Calculated properties

| Formula | Symmetry | System | Theory | Remark | Result |
|---|---|---|---|---|---|
| KRbTeF₆ | P3, #143 | neutral Cu interstitial defect (Cuᵢ), 27-atom supercell | PBEsol+U | doubtful | calculated largest spacing between adjacent energy levels near the Fermi level 1.177 eV |
| Cs₃CeF₆ (cesium cerium fluoride) | Fm-3m, #225 | - | r2SCAN+U | - | calculated density 4.11 g/cc |
| PbFe₂S₄ (lead iron sulfide) | I4/m, #87 | - | TASK | - | calculated E_g^dir 1.656 eV |
| beta-Si3N4 | P63/m | C on N's site next to Ge on Si's site | r²SCAN | - | (+/0) thermodynamic transition level above the valence band edge 0.37 eV; acceptor ionization energy (0/-) 1.51 eV |
| K₂YBiTe₄ (potassium yttrium bismuth telluride) | P2/m, #10 | - | AM05 | - | cell volume per atom 36.0 Å³ per atom |
| MgPbSe₂ (magnesium lead selenide) | P-3m1, #164 | - | PBEsol | doubtful | direction-averaged optical dielectric constant 11.73; isotropic average of the lattice thermal conductivity tensor at 300 K 1.701 W/(m·K); lattice thermal conductivity perpendicular to the c axis at 300 K 1.642 W/(m·K); lattice thermal conductivity parallel to c (300 K) 1.818 W/(m·K); average κ_L at 300 K (isotopically pure) 1.712 W/(m·K); n_∞ (orientational average) 3.425 |
| Tm₂Ti₂O₇ (thulium titanate) | Fd-3m, #227 | Ti antisite on the Tm site (Ti_{Tm}) | DD-RSH-CAM | 4f levels left out | (+/0) thermodynamic transition level above the valence band edge 3.52 eV |
| Ca₃Rh₂Bi₄ intermetallic | C2/m, #12 | - | r2SCAN+rVV10 | - | spectral reflectance R(λ) at 450 nm 42 %; spectral reflectance R(λ) at 550 nm 48 %; spectral reflectance R(λ) at 633 nm 49 %; spectral reflectance R(λ) at 650 nm 49 % |